DFT results

Within r2SCAN meta-GGA, Cs3KRe2N6 (Cmc21) is found to have a cell volume V (48 atoms) of 1111 Å³.